{"compound": "tetragonal InTiIrO6", "space_group": "P42nm, No. 102", "method": "r²SCAN", "bulk/shear modulus ratio": 2.51, "longitudinal wave velocity [km/s]": 6.85, "transverse elastic wave velocity vt [km/s]": 3.49, "average acoustic velocity [km/s]": 3.92, "ΘD [K]": 519, "κL,min [W m-1 K-1]": 1.5}
{"compound": "rhombohedral GaRhF6", "space_group": "R32, No. 155", "method": "r²SCAN", "ρ_calc [g/cm³]": 5.14, "ΔE vs. competing phases [meV per atom]": 3, "atomization energy per atom [eV atom⁻¹]": 4.05}
{"compound": "TaNb12Sb3", "space_group": "Pmmm", "method": "r²SCAN", "remark": "metallic, and in good metals electrons carry most of the heat", "bulk/shear modulus ratio": 2.08, "longitudinal wave velocity [km/s]": 5.61, "transverse elastic wave velocity vt [km/s]": 3.04, "average acoustic velocity [km/s]": 3.39, "ΘD [K]": 382, "κL,min [W m-1 K-1]": 0.93}
{"compound": "monoclinic C2HAg2ClN2S2", "space_group": "P21/c, No. 14", "method": "r²SCAN+rVV10 shifted to the HSE06 gap", "direct-transition absorption onset at α = 1 × 10⁴ cm⁻¹ [eV]": 3.24, "calculated absorption onset relative to the band gap [eV]": 0.04, "direct-transition absorption onset at α = 10 × 10⁴ cm⁻¹ [eV]": 3.42, "direct contribution to the absorption coefficient at 589 nm [per μm]": 0.00, "theoretical maximum power conversion efficiency of a 0.5 μm thick solar cell from direct absorption [%]": 2.5}
{"compound": "monoclinic Au2SbS2", "space_group": "C2/m, No. 12", "method": "r²SCAN and r²SCAN+rVV10", "ε(0)": 11.8}
{"compound": "cubic Rb2LiFeF6", "space_group": "Fm-3m, No. 225", "method": "HSE", "electronic part of the relative permittivity (εel)": 2.26, "index of refraction (n)": 1.50, "double refraction": 0.000, "normal-incidence reflectance below the band gap": 0.040, "electronic polarizability [Å³ per formula unit]": 9.74}
{"compound": "tetragonal MgRh2Ga", "space_group": "P4/mmm, No. 123", "method": "r²SCAN", "maximum ρλ over the transport axes [×10⁻¹⁶ Ω m²]": 11.6}
{"compound": "hexagonal Mg3Rh2IrSn3", "space_group": "P-62m, No. 189", "method": "r²SCAN", "spectral position of the reflectivity minimum [nm]": 430, "R_min at the reflectivity dip [%]": 37}
{"compound": "hexagonal Ni5In", "space_group": "P-62m, No. 189", "method": "SevenNet-0 (machine-learned potential)", "C44 [GPa]": 55.83, "Poisson's ratio νH in the Hill approximation": 0.350, "speed of sound (longitudinal, polycrystalline) [km/s]": 4.864, "S-wave velocity of the polycrystalline material [km/s]": 2.337, "Debye temperature from elastic constants [K]": 339.7}
{"compound": "trigonal Hf2TiSiC4", "space_group": "P3m1, No. 156", "system": "P3m1 atomic arrangement with 40% mixed pairs", "method": "RPA@r²SCAN", "E − E(P3m1 order, 20% unlike pairs) [meV per atom]": -38.52}
{"compound": "cubic MoMn2Al", "space_group": "Fm-3m, No. 225", "system": "-3% (001) biaxial strain", "method": "r²SCAN", "remark": "doubtful", "average volume per atom [A^3/atom]": 14.2}
{"compound": "monoclinic Ba2Ag2S3", "space_group": "C2/m, No. 12", "method": "r²SCAN+rVV10 shifted to the HSE06 gap", "calculated absorption onset relative to the band gap [eV]": 0.18, "direct-transition absorption onset at α = 10 × 10⁴ cm⁻¹ [eV]": 3.08, "direct contribution to the absorption coefficient at 589 nm [per μm]": 0.00, "theoretical maximum power conversion efficiency of a 0.5 μm thick solar cell from direct absorption [%]": 14.5}
{"compound": "hexagonal Ni2Co3In3", "space_group": "P-62m, No. 189", "method": "PET-OMat-S (machine-learned potential)", "GH [GPa]": 17.11, "aggregate Young's modulus Y (VRH) [GPa]": 48.77, "C11 [GPa]": 138.7, "C12 [GPa]": 128.0, "C13 [GPa]": 83.55, "C33 [GPa]": 128.9}
{"compound": "BaBiMgF7", "space_group": "P21/c", "method": "r²SCAN shifted to the HSE06 gap+SOC", "direct-transition absorption onset at α = 1 × 10⁴ cm⁻¹ [eV]": 5.94, "calculated absorption onset relative to the band gap [eV]": 0.02, "direct-transition absorption onset at α = 10 × 10⁴ cm⁻¹ [eV]": 5.96, "direct contribution to the absorption coefficient at 589 nm [per μm]": 0.00, "theoretical maximum power conversion efficiency of a 0.5 μm thick solar cell from direct absorption [%]": 0.0}
{"compound": "orthorhombic Sc2GaGe2", "space_group": "Immm, No. 71", "method": "r²SCAN", "Sc 3d PDOS at EF (states/eV/Sc atom)": 0.72, "Ga 4s PDOS at EF (states/eV/Ga atom)": 0.052, "Ga 4p PDOS at EF (states/eV/Ga atom)": 0.19, "Ge 4s PDOS at EF (states/eV/Ge atom)": 0.021, "Ge 4p PDOS at EF (states/eV/Ge atom)": 0.19}
{"compound": "AgScHf2S6", "space_group": "P-31m", "method": "r²SCAN+rVV10", "G [GPa]": 24, "elastic modulus [GPa]": 62}
{"compound": "Na2CeSc2Se6", "space_group": "C2/m", "method": "r²SCAN+rVV10 shifted to the HSE06 gap", "calculated absorption onset relative to the band gap [eV]": 0.36, "direct-transition absorption onset at α = 10 × 10⁴ cm⁻¹ [eV]": 2.54, "direct contribution to the absorption coefficient at 589 nm [per μm]": 0.12, "theoretical maximum power conversion efficiency of a 0.5 μm thick solar cell from direct absorption [%]": 14.9}
{"compound": "tetragonal FeIr6Ga", "space_group": "P4/mmm, No. 123", "method": "r²SCAN", "site-projected magnetic moment of Fe [Bohr magnetons]": 3.21}
{"compound": "monoclinic Rb3Ce2AcTe6", "space_group": "C2/m, No. 12", "method": "r²SCAN+rVV10", "electron effective mass along the a axis [m_0]": 21, "electron effective mass along b [m_0]": 22}
{"compound": "cubic ScCoPtAl", "space_group": "F-43m, No. 216", "method": "r²SCAN", "N(EF) including spin-orbit coupling [per eV per atom]": 0.26, "E_coh (SOC) [eV atom⁻¹]": 5.24}
{"compound": "monoclinic ordered ZrI0.5Cl0.5Br2", "space_group": "Pm, No. 6", "method": "rVV10", "average volume per atom [A^3/atom]": 31.6}
{"compound": "hexagonal NdZnSn", "space_group": "P63/mmc, No. 194", "method": "r²SCAN", "n(Nd 5d) per atom summed over filled states": 2.4, "Nd 5d-band center vs. EF (occupied states) [eV]": -2.25, "n(Zn 3d) per atom summed over filled states": 9.9, "Zn 3d-band center vs. EF (occupied states) [eV]": -7.70, "n(Sn 5s) per atom summed over filled states": 1.4, "Sn 5s-band center vs. EF (occupied states) [eV]": -7.79}
{"compound": "monoclinic Cs2SnSeS2", "space_group": "C2/m, No. 12", "method": "r²SCAN+rVV10", "normalized first moment of the occupied Se 4p projected density of states about the VBM [eV]": -0.77, "n(S 3p) per atom summed over filled states": 4.9, "normalized first moment of the occupied S 3p projected density of states about the VBM [eV]": -1.52}
{"compound": "orthorhombic Ca3Mn2N4", "space_group": "Pnna, No. 52", "method": "r²SCAN", "E_hull [meV per atom]": 19, "atomization energy per atom [eV atom⁻¹]": 4.48, "ρ_calc [g/cm³]": 3.87}